First-principles data

Y<sub>2</sub>CBrCl (Cm, No. 8), Cm order
functional: vdW-DF2
remark: doubtful: it includes the strain energy of another functional's geometry
formation energy: -1.69 eV/atom

Ba<sub>2</sub>MgSbO<sub>6</sub> (Fm-3m, No. 225)
functional: r2SCAN
formation energy: -2.47 eV/atom

Hf2Cu2Si2AsP (P4mm)
functional: r²SCAN-L
formation energy: -0.57 eV/atom

Ba<sub>2</sub>ZrS<sub>4</sub> (I4/mmm, No. 139)
functional: r2SCAN
formation energy: -2.23 eV/atom

PTeS3 (P21/c)
functional: r²SCAN+rVV10
formation energy: -0.09 eV/atom

Sr<sub>2</sub>SF<sub>2</sub> (P-3m1, No. 164)
functional: r2SCAN
formation energy: -3.50 eV/atom

FeCoPd<sub>4</sub>Cu<sub>10</sub> (C2/m, No. 12)
functional: PBEsol
formation energy: 0.07 eV/atom

SrCuAs (P6<sub>3</sub>/mmc, No. 194)
functional: r²SCAN+rVV10
formation energy: -0.95 eV/atom

BaSrZn<sub>2</sub>Ge<sub>2</sub> (P-3m1, No. 164)
functional: AM05
formation energy: -0.50 eV/atom

HfTiSn4Al6 (I-42m)
functional: HSE06
formation energy: -0.15 eV/atom

TaNb<sub>2</sub>VIr<sub>4</sub>Ge<sub>4</sub> (Pm, No. 6)
functional: r2SCAN
formation energy: -0.53 eV/atom

ScHfN<sub>2</sub> (P4/mmm, No. 123)
functional: PBEsol
formation energy: -2.06 eV/atom

La<sub>2</sub>Rh<sub>3</sub>Si (R-3m, No. 166)
functional: r2SCAN
formation energy: -0.92 eV/atom

CdZnSSe (R3m, No. 160)
functional: HSE06
formation energy: -0.80 eV/atom

Pd<sub>4</sub>TeS (P-3m1, No. 164), 2 + 2 superlattice
functional: PET-MAD-S 1.6 (machine-learned potential)
formation energy: -0.15 eV/atom

Ba<sub>2</sub>AuAg<sub>3</sub>Ge<sub>4</sub> (P-4m2, No. 115)
functional: PBEsol
formation energy: -0.38 eV/atom

LaY<sub>2</sub>AcSe<sub>4</sub> (P2/m, No. 10)
functional: r²SCAN+rVV10
formation energy: -2.12 eV/atom

Pt<sub>5</sub>Al (P4/mmm, No. 123)
functional: PET-OMAD-S (machine-learned potential)
formation energy: -0.39 eV/atom

Ca<sub>2</sub>AuO<sub>2</sub>I (R-3m, No. 166)
functional: LAK
remark: doubtful: it includes the strain energy of another functional's geometry
formation energy: -2.19 eV/atom

Ti2Ni-type Mg<sub>2</sub>Pd
functional: revTPSS
formation energy: -0.47 eV/atom

Zr2MnIr2NiAl2 (Fmm2)
functional: PBEsol
formation energy: -0.68 eV/atom

K<sub>2</sub>Ag<sub>3</sub>Pb<sub>2</sub>O<sub>6</sub> (P-31m, No. 162)
functional: r2SCAN
formation energy: -0.90 eV/atom

MnV<sub>2</sub>Br<sub>6</sub> (C2/m, No. 12)
functional: r²SCAN+U+rVV10
formation energy: -1.23 eV/atom

ScPt<sub>9</sub>In<sub>2</sub> (P4/mmm, No. 123)
functional: r2SCAN
formation energy: -0.67 eV/atom

Sr<sub>2</sub>ZrAlO<sub>6</sub> (Fm-3m, No. 225)
functional: PBEsol
formation energy: -3.02 eV/atom

CsRbSiTe<sub>3</sub> (C2/m, No. 12)
functional: r²SCAN+rVV10
formation energy: -0.82 eV/atom

double perovskite Ba<sub>2</sub>NiWO<sub>6</sub>
functional: r²SCAN+U
formation energy: -2.62 eV/atom

2H-ScCuO<sub>2</sub> (P6<sub>3</sub>/mmc, No. 194)
functional: r2SCAN
formation energy: -2.62 eV/atom

D03 Fe<sub>3</sub>Si
functional: r2SCAN
formation energy: -0.20 eV/atom
expt.: formation enthalpy = -93.8 kJ/mol (298 K)

CaRuFeGe<sub>2</sub> (I-4m2, No. 119)
functional: MS-B86bl
formation energy: -0.42 eV/atom

Fe<sub>2</sub>Co<sub>3</sub>PdNi<sub>2</sub> (Cmmm, No. 65)
functional: PET-OMat-S (machine-learned potential)
formation energy: -0.02 eV/atom

K2CuCl3 (Pnma)
functional: r²SCAN+rVV10
formation energy: -1.74 eV/atom